Calculated properties

At the r2SCAN meta-GGA level, YZn11 (I41/amd) shows a σ<sub>abs</sub>/V for a small spherical nanoparticle in water at λ = 400–700 nm of 7.4 μm²/μm³ and a σ<sub>abs</sub>/V for a small spherical nanoparticle in water at λ = 700–1350 nm of 3.2 μm²/μm³.
At the r2SCAN meta-GGA level, Zr3N2 (P-3m1) shows a σ<sub>abs</sub>/V for a small spherical nanoparticle in water at λ = 400–700 nm of 20 μm²/μm³ and a σ<sub>abs</sub>/V for a small spherical nanoparticle in water at λ = 700–1350 nm of 5.4 μm²/μm³.
At the r2SCAN meta-GGA level, La<sub>2</sub>Rh<sub>2</sub>Ga (No. 71) shows a σ<sub>abs</sub>/V for a small spherical nanoparticle in water at λ = 400–700 nm of 14 μm²/μm³ and a σ<sub>abs</sub>/V for a small spherical nanoparticle in water at λ = 700–1350 nm of 5.7 μm²/μm³.
According to r2SCAN meta-GGA, Dy3Ru2Ge3 (Cmcm) has a σ<sub>abs</sub>/V for a small spherical nanoparticle in water at λ = 400–700 nm of 14 μm²/μm³ and a σ<sub>abs</sub>/V for a small spherical nanoparticle in water at λ = 700–1350 nm of 5.4 μm²/μm³.